First-principles data

Task: estimate the r2SCAN result for the (0001) CuGeAsSe surface (space group R3m, No. 160) (outermost layer As, subsurface Ge).
Answer: work function 4.75 eV

Task: estimate the r2SCAN+SOC result for Zr2CrNi9 (space group P4/mmm).
Answer: spin magnetisation 0.20 T

Task: estimate the r2SCAN+rVV10 result for CH7N7O4 (space group Pc, No. 7).
Answer: electrons per atom (filled shells, N 2p) 3.2 and band centre from the valence band top (filled shells, N 2p) -5.31 eV

Task: estimate the r2SCAN result for Sc4Ru2RhGa (space group R-3m).
Answer: states at the Fermi level per eV per atom of its element (Sc 3d) 0.50, states at the Fermi level per eV per atom of its element (Ru 4d) 0.43, states at the Fermi level per eV per atom of its element (Rh 4d) 0.28, states at the Fermi level per eV per atom of its element (Ga 4s) 0.072 and states at the Fermi level per eV per atom of its element (Ga 4p) 0.56

Task: estimate the r2SCAN result for VAgAsO6 (space group C2/c, No. 15) (absolute temperature 600 K).
Answer: cubic forces at classical thermal displacements percent of harmonic 20, four phonon percent of heat carrying phonons scattering 13 and tunnelling percent of conductivity 20

Q: What does r2SCAN+rVV10 give for GaY3Se6 (space group Cmc21, No. 36)?
A: The elastic constant (C44) is 20.8 GPa, the elastic constant (C55) is 24.2 GPa and the elastic constant (C66) is 22.6 GPa.

Task: estimate the rev-vdW-DF2 result for InC4Se2F2 (space group P-1).
Answer: formation energy -0.23 eV/atom

Q: What does r2SCAN give for AlRu4Ge3 (space group P4/mmm, No. 123)?
A: The mean energy of a set of vacancies is 1.20 eV.

Task: estimate the MACE-MPA-0 (machine-learned potential) result for Mn2Ni5Sb (space group I4/mmm, No. 139).
Answer: volume 12.5 Å³/atom

Q: What does r2SCAN+SOC give for Bi2TeS2 (space group R3m, No. 160) (remark: The undoped crystal's own electrons and holes change the coefficient by 10 μV/K or more up to 10¹⁸ per cm³ at 300 K, up to 10¹⁹ at 600 K and up to 10²⁰ at 900 K, and the second set's often at heavier doping and lower temperature too. Those values, of which some even have their sign reversed, hang on the gap, and on giving electrons and holes the same relaxation time. r2SCAN usually makes a gap too narrow. HSE06 gives these bands a gap of 0.31 eV)?
A: The undoped Seebeck coefficient (a, 300 K) is -145 μV/K, the undoped Seebeck coefficient (a, 600 K) is -87 μV/K, the undoped Seebeck coefficient (a, 900 K) is -71 μV/K and the undoped Seebeck coefficient (c, 900 K) is 99 μV/K.

Q: What does Boltzmann equation in r2SCAN+rVV10 give for CuGeAsTe (space group R3m, No. 160) (remark: without scattering by electrons; metallic, and in good metals electrons carry most of the heat; the lattice part leaves out scattering by electrons, so may be too high)?
A: The electronic thermal conductivity by Wiedemann Franz at 300 K (r2SCAN) is 15.00 W/(m K), the ratio of the best direction's lattice thermal conductivity to the worst's at 300 K by the Boltzmann equation in r2SCAN is 1.05, the lattice thermal conductivity in its worst direction at 300 K by the Boltzmann equation in r2SCAN is 12.71 W/(m K) and the mean lattice thermal conductivity at 300 K by the Boltzmann equation in r2SCAN is 13.11 W/(m K).

Q: What does r2SCAN give for the (20-1) Ga3RhCa3 surface (space group C2/m, No. 12)?
A: The work function is 2.61 eV.

Task: estimate the r2SCAN+rVV10 result for CaSeO3·6H2O (space group R3).
Answer: theoretical band gap 5.60 eV

Q: What does PBEsol give for VTiSi (space group P4/nmm, No. 129) (remark: doubtful: the cell is unstable against strain in DFT)?
A: The elastic constant C11 is 187.7 GPa, the elastic constant C12 is 216.2 GPa, the elastic constant C13 is 91.25 GPa, the elastic constant C33 is 369.4 GPa and the elastic constant C44 is 99.92 GPa.

Q: What does r2SCAN+U give for CrWO4 (space group Cmmm) (at 600 K)?
A: The lattice thermal conductivity (a) is 13 W/(m K), the lattice thermal conductivity (b) is 12 W/(m K) and the lattice thermal conductivity (c) is 26 W/(m K).

Task: estimate the HSE06 result for InNa5F8 (space group C2/m, No. 12) (lattice fixed to that of Ag5InF8).
Answer: theoretical smallest direct gap 6.671 eV